| compound | symmetry | case | theory | result |
|---|---|---|---|---|
| MgP2SnS6 | C2 | isolated sheet, 2 layers | r2SCAN+rVV10 | cleavage energy 0.2 J m-2 |
| ordered In0.625Ga0.375P | C2 | - | HSE06@PBE | computed VBM–CBM gap 0.6 eV |